First-principles data

r2SCAN run on monoclinic Ti2O(PO4)2 in C2/m, No. 12 finished: unit cell volume = 596.4 Å³, number of formula units Z = 4
PET-OMat-S (machine-learned potential) run on trigonal Hf3W3Al2C4 in P-3m1, No. 164 finished: unit cell volume (12 atoms) = 164.1 Å³, volume per atom = 13.67 Å³
MACE-MPA-0 (machine-learned potential) run on hexagonal Ta3N2S in P6_3/mmc, No. 194 finished: unit cell volume (Z = 2) = 146.0 Å³
PBEsol run on rhombohedral TaWCN in R3m, No. 160 finished: unit cell volume (hexagonal axes) = 128.1 Å³, number of formula units Z = 3
PBE run on trigonal BaGaGeH in P3m1, No. 156 finished: unit cell volume (Z = 1) = 87.64 Å³
PBEsol run on hcp Y finished: unit cell volume = 62.64 Å³, number of atoms in the cell = 2
rVV10 run on claudetite (As2O3) in P2_1/c, No. 14 finished: unit cell volume = 316.4 Å³, number of atoms in the cell = 20
r²SCAN+U run on Mn6O5F7 in Amm2 finished: unit cell volume = 411.1 Å³, number of atoms in the cell = 36
PET-OMat-S (machine-learned potential) run on Ga2NP in R3m finished: unit cell volume (hexagonal axes) = 193.6 Å³, number of atoms in the cell = 12
SOGGA run on cubic Al3BN4 in P-43m, No. 215 finished: unit cell volume = 73.58 Å³, number of formula units Z = 1, volume per atom = 9.197 Å³
PBE run on spinel Tm2CdS4 finished: unit cell volume = 1398 Å³, number of atoms in the cell = 56
r2SCAN run on tetragonal ZrFe5Ge in P4/nmm, No. 129 finished: unit cell volume = 970.2 Å³, number of formula units Z = 10, volume per atom = 13.86 Å³
PET-OMat-S (machine-learned potential) run on WZ AlAs finished: unit cell volume (Z = 2) = 94.22 Å³, volume per atom = 23.56 Å³
r2SCAN run on hexagonal LaIr3Ga2 in P6/mmm, No. 191 finished: unit cell volume = 106.0 Å³, number of atoms in the cell = 6
r2SCAN run on tetragonal IrNi6Cu in P4/mmm, No. 123 finished: unit cell volume (8 atoms) = 89.43 Å³
r2SCAN run on monoclinic Zr3Sn8O22 in C2/m, No. 12 finished: unit cell volume (Z = 2) = 802.6 Å³
r²SCAN+rVV10 run on tetragonal Rb6Ba3P4S16 in I-4c2, No. 120 finished: unit cell volume (Z = 4) = 3306 Å³
r2SCAN run on monoclinic IrPdSi2 in P2_1/m, No. 11 finished: unit cell volume (Z = 2) = 116.6 Å³
PBE run on orthorhombic KIn(TeO3)2 in Pnma, No. 62 finished: unit cell volume (Z = 4) = 696.8 Å³
r2SCAN run on Pa15HfN16 in Im-3m finished: unit cell volume = 952.3 Å³, number of formula units Z = 2
r2SCAN run on MnGaB in Cmcm finished: unit cell volume (156 atoms) = 1791 Å³, volume per atom = 11.48 Å³
rev-vdW-DF2 run on orthorhombic Ge3N in Cmmm, No. 65 finished: unit cell volume = 575.6 Å³, number of atoms in the cell = 16
PBEsol run on cubic ZrPtGe in F-43m, No. 216 finished: unit cell volume (Z = 4) = 230.1 Å³
r2SCAN run on tetragonal AgCu2Al in P4mm, No. 99 finished: unit cell volume (Z = 1) = 54.61 Å³, volume per atom = 13.65 Å³